According to DFT (r2SCAN), orthorhombic Pt₄B [Ccce, No. 68] has a hull distance of 82 meV atom⁻¹, an atomization energy per atom of 5.89 eV atom⁻¹, a total density of states (TDOS) at E_F of 0.41 per eV per atom, a bare Sommerfeld coefficient of 4.80 mJ/(mol K²), a calculated density of 18.38 g/cm3 and a ΔH_f (incl. SOC) of -0.076 eV atom⁻¹.
At the DFT (r2SCAN) level, monoclinic YSc₅ [Cm, No. 8] shows a hull distance of 28 meV atom⁻¹, an atomization energy per atom of 4.01 eV atom⁻¹, a total density of states (TDOS) at E_F of 0.86 per eV per atom, a bare Sommerfeld coefficient of 12.18 mJ/(mol K²) and a calculated density of 3.29 g/cm3.
At the DFT (r2SCAN) level, tetragonal Sr₂Mn₃Sb₂O₂ [I4/mmm, No. 139] shows a hull distance of 0.0 meV atom⁻¹, an atomization energy per atom of 4.18 eV atom⁻¹, a total density of states (TDOS) at E_F of 0.23 per eV per atom, a bare Sommerfeld coefficient of 4.86 mJ/(mol K²), a calculated density of 5.70 g/cm3 and a ΔH_f (incl. SOC) of -1.504 eV atom⁻¹.
At the DFT (r2SCAN) level, monoclinic HfMnAs [P2₁/m, No. 11] shows a hull distance of 13 meV atom⁻¹, an atomization energy per atom of 4.91 eV atom⁻¹, a total density of states (TDOS) at E_F of 0.46 per eV per atom, a bare Sommerfeld coefficient of 3.24 mJ/(mol K²), a calculated density of 10.68 g/cm3 and a ΔH_f (incl. SOC) of -0.755 eV atom⁻¹.
At the DFT (r2SCAN) level, trigonal V₂Mo₆Cr [P3̄m1, No. 164] shows a hull distance of 76 meV atom⁻¹, an atomization energy per atom of 5.20 eV atom⁻¹, a total density of states (TDOS) at E_F of 0.53 per eV per atom, a bare Sommerfeld coefficient of 11.34 mJ/(mol K²) and a calculated density of 9.20 g/cm3.
At the DFT (r2SCAN) level, monoclinic Y₄CoIr [C2/c, No. 15] shows a hull distance of 63 meV atom⁻¹, an atomization energy per atom of 5.10 eV atom⁻¹, a total density of states (TDOS) at E_F of 0.55 per eV per atom, a bare Sommerfeld coefficient of 7.80 mJ/(mol K²), a calculated density of 6.75 g/cm3 and a ΔH_f (incl. SOC) of -0.369 eV atom⁻¹.
According to DFT (r2SCAN), orthorhombic SrMg₁₀Ag₂ [Fmmm, No. 69] has a hull distance of 23 meV atom⁻¹, an atomization energy per atom of 1.99 eV atom⁻¹, a total density of states (TDOS) at E_F of 0.60 per eV per atom, a bare Sommerfeld coefficient of 18.3 mJ/(mol K²) and a calculated density of 3.01 g/cm3.
According to DFT (r2SCAN), orthorhombic Sc₆SnS₄ [Cmcm, No. 63] has a hull distance of 12 meV atom⁻¹, an atomization energy per atom of 5.28 eV atom⁻¹, a total density of states (TDOS) at E_F of 0.53 per eV per atom, a bare Sommerfeld coefficient of 13.8 mJ/(mol K²), a calculated density of 4.01 g/cm3 and a ΔH_f (incl. SOC) of -1.717 eV atom⁻¹.
According to r2SCAN+U, tetragonal Sr₃Ni₂O₆ [I4/mmm, No. 139] has a hull distance of 55 meV atom⁻¹, a total density of states (TDOS) at E_F of 0.28 per eV per atom, a bare Sommerfeld coefficient of 7.3 mJ/(mol K²) and a calculated density of 5.43 g/cm3.
According to DFT (r2SCAN), YbPt(CO3)2 [P-1] has a hull distance of 137 meV atom⁻¹, an atomization energy per atom of 5.64 eV atom⁻¹, a total density of states (TDOS) at E_F of 0.48 per eV per atom, a bare Sommerfeld coefficient of 11.4 mJ/(mol K²), a calculated density of 6.54 g/cm3 and a ΔH_f (incl. SOC) of -1.638 eV atom⁻¹.
According to DFT (r2SCAN), orthorhombic Ba₆Rh₅O₁₆ [Cmce, No. 64] has a hull distance of 0.0 meV atom⁻¹, an atomization energy per atom of 5.10 eV atom⁻¹, a total density of states (TDOS) at E_F of 0.25 per eV per atom, a bare Sommerfeld coefficient of 15.9 mJ/(mol K²) and a calculated density of 6.67 g/cm3.
At the DFT (r2SCAN) level, rhombohedral Zr₂Ir₃Si [R3̄m, No. 166] shows a hull distance of 46 meV atom⁻¹, an atomization energy per atom of 7.22 eV atom⁻¹, a total density of states (TDOS) at E_F of 0.48 per eV per atom, a bare Sommerfeld coefficient of 6.72 mJ/(mol K²), a calculated density of 13.48 g/cm3 and a ΔH_f (incl. SOC) of -0.984 eV atom⁻¹.
According to DFT (r2SCAN), UCoAl4 [P-62m] has a hull distance of 25 meV atom⁻¹, an atomization energy per atom of 4.44 eV atom⁻¹, a total density of states (TDOS) at E_F of 0.53 per eV per atom, a bare Sommerfeld coefficient of 7.50 mJ/(mol K²), a calculated density of 6.81 g/cm3 and a ΔH_f (incl. SOC) of -0.363 eV atom⁻¹.
At the DFT (r2SCAN) level, LaNiAl [Pnma] shows a hull distance of 29 meV atom⁻¹, an atomization energy per atom of 4.56 eV atom⁻¹, a total density of states (TDOS) at E_F of 0.30 per eV per atom, a bare Sommerfeld coefficient of 2.10 mJ/(mol K²) and a calculated density of 6.24 g/cm3. Experimentally, LaNiAl (phase not stated) has a Sommerfeld coefficient of 1.899 mJ/(mol K²) (heat capacity).
According to DFT (r2SCAN), hexagonal La₆In₂Ga [P6̄2m, No. 189] has a hull distance of 8 meV atom⁻¹, an atomization energy per atom of 3.96 eV atom⁻¹, a total density of states (TDOS) at E_F of 0.79 per eV per atom, a bare Sommerfeld coefficient of 16.74 mJ/(mol K²) and a calculated density of 6.27 g/cm3.
According to DFT (r2SCAN), Y2UAs3 [I4/mmm] has a hull distance of 11 meV atom⁻¹, an atomization energy per atom of 5.33 eV atom⁻¹, a total density of states (TDOS) at E_F of 0.29 per eV per atom, a bare Sommerfeld coefficient of 4.14 mJ/(mol K²), a calculated density of 7.11 g/cm3 and a ΔH_f (incl. SOC) of -1.608 eV atom⁻¹.